| Crystal | Space group | System | Functional | Remark | Calculated band gap [eV] |
|---|---|---|---|---|---|
| YInHfTe5 | P3m1 | - | r2SCAN+rVV10 | without spin-orbit coupling | 0.2 |
| Mg6 Nb1 O8 | Cmmm | - | evGW0 | - | 2.9 |
| Ba1 La2 O5 Pd1 | P4/mbm | - | DFT-HSE06 | - | 4.3 |
| Mg1 Se2 Te3 Zn4 | I-4m2 | ε_[001] = -1.2%, uniaxial | MGGAC | - | 2.5 |
| Bi1 In4 Sb3 Sn4 | Cm | - | DFT-PBEsol | - | 0.0 |
| Bi3 Ga3 In1 P1 | Amm2 | - | DFT-HSE06 | - | 0.0 |
| Cd1 Mg3 S4 | P-43m | - | DFT (LDA) | - | 2.6 |
| In8Te12S3 | C2/c | - | r2SCAN+rVV10 | - | 1.3 |
| NbRuNiSi3 | R3m | - | DFT (LDA) | - | 0.0 |
| C8H9NOS | P-1 | - | GW (G0W0@r2SCAN) | - | 6.0 |
| Ca3 Ni2 O6 | I4/mmm | - | DFT-HSE06 | - | 0.0 |
| Ir3 Ti1 | Pm-3m | in the TiNi3 lattice | optB88-vdW | - | 0.0 |